First-principles data

Task: estimate the PBEsol+DMFT result for Al₃Co₂Ru in P3m1.
Answer: Sommerfeld parameter γ 49.062 mJ/(mol K²)